Simulation summary

* Ti2RuAl3 (P63/mmc): r²SCAN bandwidth of the spin-wave dispersion 203 meV